Simulation summary

PBEsol gives InCa₃N₃ (Cmcm) a cell volume V (28 atoms) of 467.4 Å³.
r²SCAN predicts that Sn₇STe₆ (R3̄m) has a cell volume V (hexagonal axes, Z = 3) of 1305 Å³.
r²SCAN gives Ho₄Ra₃O₉ (R32) a cell volume V (hexagonal axes) of 826.6 Å³ and a number of formula units Z of 3.
vdW-DF-cx predicts that SnCr₆P (Pm3̄) has a cell volume V of 98.45 Å³ and a number of formula units Z of 1.
r²SCAN+rVV10 gives CoSi₃P₃ (P2₁) a cell volume V of 427.3 Å³ and a number of atoms in the cell of 28.
PET-OMat-S (machine-learned potential) gives LuBr2 (Fm-3m) a cell volume V of 332.7 Å³, a number of formula units Z of 4 and a volume per atom of 27.72 Å³.
r²SCAN predicts that Tl₃Eu (P6₃/mmc) has a cell volume V of 228.1 Å³, a number of formula units Z of 2 and a volume per atom of 28.51 Å³.
HSE06 gives LiTa(BO3)2 (R-3) a cell volume V (hexagonal axes) of 300.0 Å³, a number of formula units Z of 3 and a volume per atom of 10.00 Å³.
MACE-MPA-0 (machine-learned potential) gives chalcopyrite SnCdSb₂ a cell volume V of 574.3 Å³ and a number of formula units Z of 4.
PBEsol+D3(BJ) predicts that ZnCdAsBr (R3m) has a cell volume V (hexagonal axes) of 323.1 Å³ and a number of formula units Z of 3.
LDA gives Hf₃Si₃N₈ (P6̄) a cell volume V of 183.9 Å³ and a number of formula units Z of 1.
r²SCAN predicts that CaAl2O4 (P21/m) has a cell volume V (14 atoms) of 144.8 Å³ and a volume per atom of 10.34 Å³.
r²SCAN predicts that Hf₆As₂S (C2/m) has a cell volume V (Z = 2) of 346.5 Å³.
r²SCAN+rVV10 gives VRbO₃ (Pbcm) a cell volume V (Z = 4) of 332.6 Å³.
r²SCAN+U gives MoFeCsF₆ (C2) a cell volume V (Z = 4) of 806.4 Å³.
GFN1-xTB (tight binding) predicts that AlIn₆P₇ (I4̄m2) has a cell volume V of 720.8 Å³, a number of atoms in the cell of 28 and a volume per atom of 25.74 Å³.
PBEsol gives MgAg2SnTe4 (P-42m) a cell volume V of 261.1 Å³, a number of formula units Z of 1 and a volume per atom of 32.64 Å³.
r²SCAN gives ScLuO₃ (P6₃cm) a cell volume V of 387.3 Å³ and a number of atoms in the cell of 30.
r²SCAN gives In₂PdZr (Cmcm) a cell volume V of 324.6 Å³ and a number of atoms in the cell of 16.
PBE gives NiFe₂ (Fd3̄m) a cell volume V of 281.1 Å³, a number of formula units Z of 8 and a volume per atom of 11.71 Å³.
WC predicts that Bi₂ZnF₈ (C2/m) has a cell volume V of 309.7 Å³, a number of atoms in the cell of 22 and a volume per atom of 14.08 Å³.
Stillinger-Weber (force field) predicts that Cd7S4Te2Se (Imm2) has a cell volume V of 773.2 Å³, a number of atoms in the cell of 28 and a volume per atom of 27.61 Å³.
r²SCAN+rVV10 gives AlY₃Te₆ (Cmc2₁) a cell volume V of 1288 Å³ and a number of atoms in the cell of 40.
PET-OMat-S (machine-learned potential) predicts that Co₄LuLa₃Si₄ (I4mm) has a cell volume V of 485.7 Å³ and a number of atoms in the cell of 24.